Simulation summary

According to r2SCAN+rVV10, CuTa4S8 (space group P-1) has a plasma energy of 2.29 eV, a root-mean-square Fermi velocity of 3.01 ×10⁵ m/s, a ρ0λ product of 29.0 ×10⁻¹⁶ Ω m², a lowest free-carrier plasma energy of 0.72 eV, a highest plasma frequency ωp in any direction of 3.27 eV and a ρ × λ (best axis) of 14.2 ×10⁻¹⁶ Ω m².